DFT results

We ran rMS-RPBEl on Ba1 Cu1 Ir1 Ni1 (space group R3m, #160) and found that its volume of the conventional unit cell (hexagonal axes) is 253.4 Å³ and its number of atoms in the cell is 12.